{"compound": "orthorhombic GdSi (210) surface", "space_group": "Pnma", "system": "Si termination above Gd", "method": "r²SCAN", "work function [eV]": 3.59}
{"compound": "tetragonal AlAu4Ca2Zn3", "space_group": "P-4m2", "method": "r²SCAN", "shear modulus [GPa]": 9.9, "Young's modulus [GPa]": 28.5, "Poisson ratio": 0.44, "density [g/cm³]": 9.01, "hydrostatic bulk modulus [GPa]": 72.2, "universal anisotropy index": 3.8}
{"compound": "Ag2AsSe2S", "space_group": "Cmc21", "method": "r²SCAN+rVV10", "width of hyperbolic range [eV]": 0.38, "mean interband ε2 from 800 to 2500 nm": 6.3}
{"compound": "monoclinic GaIn2N4Sc", "space_group": "Cm", "method": "r²SCAN", "calculated widest gap near the Fermi level [eV]": 1.516, "calculated gap between filled and empty levels [eV]": 1.516}
{"compound": "monoclinic Ni2Te3V", "space_group": "P21/m", "system": "two-dimensional (2D) nanosheet, 2-layer", "method": "r²SCAN+D3(BJ)", "cleavage energy [J/m2]": 0.52}
{"compound": "KBeP3O9", "space_group": "P212121", "method": "r²SCAN", "mean Bader basin volume (K) [Å³]": 20.7, "mean Bader basin volume (Be) [Å³]": 1.3, "mean Bader basin volume (P) [Å³]": 2.9, "mean Bader basin volume (O) [Å³]": 17.1}
{"compound": "SnAuAgIn", "space_group": "P42/mmc", "method": "HSE06", "calculated band gap [eV]": 0.00}
{"compound": "cubic Co6InSc12", "space_group": "Im-3", "method": "r²SCAN", "net moment [μB/atom]": 0.05}